[HSE06] zinc-blende InP in F-43m, Be on In's site next to Sn on In's site: total magnetization for charge state q = 0 = 0 Bohr magnetons
[HSE06] corundum (Al₂O₃), vacancy–Ca defect pair (V_Al–Ca_Al) (remark: Ca_Al–v_Al(0) can rearrange into a lower defect; Ca_Al–v_Al can rearrange into a lower defect): total magnetization for charge state q = 0 = 2 Bohr magnetons
[HSE06] 4H-SiC in P63mc, B on Si's site next to Cl on C's site: total magnetization for charge state q = +2 = 0 Bohr magnetons, total magnetization for charge state q = +1 = 1 Bohr magnetons, total magnetization for charge state q = 0 = 0 Bohr magnetons, total magnetization for charge state q = -1 = 1 Bohr magnetons
[HSE06] rutile SnO₂ in P4₂/mnm, Ta–N defect pair (Ta_Sn–N_O) (remark: N_O–Ta_Sn(+6) may not be converged; the host may rearrange around N_O–Ta_Sn(+6)): total magnetization for charge state q = +6 = 0 Bohr magnetons
[HSE06] alpha-quartz SiO₂ in P3₂21, Cu–B defect pair (Cuᵢ–B_Si) (remark: the host may rearrange around B_Si–Cu_i(-2)): total magnetization for charge state q = -2 = 0 Bohr magnetons
[HSE06] wurtzite GaN in P6₃mc, Mg–Be defect pair (Mg_Ga–Be_Ga) (remark: the host may rearrange around Be_Ga–Mg_Ga(+1)): total magnetization for charge state q = +1 = 1 Bohr magnetons
[HSE06] zinc blende Si₀.₅Ge₀.₅, Ga at the Si position, chemically ordered alloy: total magnetization for charge state q = -1 = 0 Bohr magnetons
[HSE06] bixbyite In2O3 in Ia-3, In vacancy: total magnetization for charge state q = 0 = 1 Bohr magnetons, total magnetization for charge state q = -3 = 0 Bohr magnetons
[HSE06] beta-Si3N4 in P63/m, C on Si's site next to interstitial O (remark: C_Si–O_i can rearrange into a lower defect): total magnetization for charge state q = -2 = 0 Bohr magnetons
[HSE06] monoclinic HfO₂ in P2₁/c, Hf-site vacancy (remark: the host may rearrange around v_Hf(-1)): total magnetization for charge state q = -1 = 1 Bohr magnetons
[HSE06] wurtzite ZnO in P6₃mc, vacancy–Sn defect pair (V_O–Sn_Zn) (remark: Sn_Zn–v_O(+4) may not be converged): total magnetization for charge state q = +4 = 0 Bohr magnetons